crystal & space group & theory & result \\
\hline
NiSi2 & Pnnm & PBEsol & cell volume V 79.73 Å³; number of formula units Z 2; volume per atom 13.29 Å³ \\
HfTi2NbN4 & P3m1 & MACE-MPA-0 (machine-learned potential) & cell volume V (Z = 1) 82.79 Å³ \\
orthorhombic AsBaO$_{5}$Ta & Pnma & r2SCAN & unit cell volume 502.1 Å³; number of atoms in the cell 32 \\
rhombohedral Al$_{3}$As$_{3}$In$_{2}$P$_{2}$ & R3m & GFN1-xTB (tight binding) & volume of the unit cell (hexagonal axes) 697.3 Å³; number of formula units Z 3 \\
Cd3Pt4In & I4/mmm & r2SCAN & volume of the conventional unit cell (Z = 2) 274.0 Å³; volume per atom 17.13 Å³ \\
TaSiAs & P4/nmm & r2SCAN & cell volume V (Z = 2) 96.60 Å³ \\
triclinic In$_{3}$O$_{7}$Sb & P-1 & r2SCAN & unit cell volume (22 atoms) 268.8 Å³ \\
Na2La2PtO6 & C2 & r2SCAN & conventional cell volume 594.0 Å³; number of atoms in the cell 44 \\
hexagonal PdScSn & P-62c & PBE & unit cell volume (Z = 6) 356.0 Å³ \\
tetragonal ordered Cs$_{1.5}$Rb$_{0.5}$Se & P-4m2 & r2SCAN & cell volume V (6 atoms) 291.6 Å³ \\
monoclinic AlGa$_{2}$InO$_{6}$ & Cm & PBE & volume of the unit cell 232.1 Å³; number of atoms in the cell 20 \\
orthorhombic Al$_{3}$AsP$_{2}$ & Imm2 & optB88-vdW & unit cell volume (Z = 2) 259.5 Å³ \\
trigonal Lu$_{3}$O & P-3m1 & r2SCAN & conventional cell volume (8 atoms) 190.4 Å³; volume per atom 23.80 Å³ \\
monoclinic ordered ZnS$_{0.25}$Se$_{0.75}$ & Pm & PBEsol & unit cell volume (8 atoms) 172.7 Å³ \\
hexagonal N$_{5}$Nb$_{3}$V$_{2}$ & P-6m2 & PBEsol & unit cell volume (Z = 1) 97.89 Å³; volume per atom 9.789 Å³ \\
orthorhombic S$_{2}$Si & - & HSEsol & volume of the conventional unit cell 319.7 Å³; number of formula units Z 4; volume per atom 26.64 Å³ \\
Ba2Pd2Au15 & R-3m & r2SCAN & unit cell volume (hexagonal axes) 1145 Å³; number of formula units Z 3 \\
orthorhombic CdLa$_{3}$Pb$_{2}$Rh$_{3}$ & Amm2 & r2SCAN & volume of the unit cell (18 atoms) 427.9 Å³ \\
rhombohedral CaMo$_{3}$P & R-3m & r2SCAN & cell volume V (hexagonal axes) 1686 Å³; number of formula units Z 18; volume per atom 18.73 Å³ \\
tetragonal Ge$_{3}$K$_{2}$O$_{7}$ & P-42$_{1}$m & r2SCAN+rVV10 & unit-cell volume 367.0 Å³; number of atoms in the cell 24 \\
Ba2ZrSnO6 & Fm-3m & WC & conventional cell volume (Z = 4) 579.3 Å³; volume per atom 14.48 Å³ \\
orthorhombic Cs$_{2}$PdSe$_{2}$ & Immm & PET-OMAD-S (machine-learned potential) & volume of the conventional unit cell 311.2 Å³; number of formula units Z 2 \\
monoclinic N$_{4}$OSTi$_{4}$ & Cm & PBE & unit cell volume (20 atoms) 342.9 Å³ \\
cubic Fe$_{3}$O$_{4}$ & Fd-3m & CHGNet 0.3.0 (machine-learned potential) & volume of the unit cell (Z = 8) 639.5 Å³ \\
tetragonal Ag$_{4}$Al$_{3}$InLa$_{2}$ & P-4m2 & r2SCAN & unit cell volume 221.2 Å³; number of formula units Z 1 \\
RhPSe & Pca21 & r2SCAN+rVV10 & unit-cell volume (Z = 4) 196.6 Å³ \\
orthorhombic Cs$_{2}$O$_{4}$U & Cmmm & SevenNet-l3i5 (machine-learned potential) & cell volume V 390.0 Å³; number of formula units Z 2 \\
orthorhombic GaLiO$_{2}$ & Pna2$_{1}$ & HSE06+D3 & unit-cell volume 166.4 Å³; number of formula units Z 4; volume per atom 10.40 Å³ \\
BaCaO₂ (barium calcium oxide) & No. 187 & SevenNet-0 (machine-learned potential) & volume of the unit cell 71.58 Å³; number of formula units Z 1; volume per atom 17.89 Å³ \\
monoclinic Co$_{2}$NiRhW$_{2}$ & C2 & r2SCAN & unit cell volume 151.8 Å³; number of atoms in the cell 12 \\
rhombohedral AlC$_{3}$CuTi$_{5}$ & R3m & r2SCAN & unit-cell volume (hexagonal axes) 383.1 Å³; number of formula units Z 3 \\
monoclinic AgO$_{8}$W$_{2}$Y & C2/m & r2SCAN & unit cell volume 610.1 Å³; number of formula units Z 4; volume per atom 12.71 Å³ \\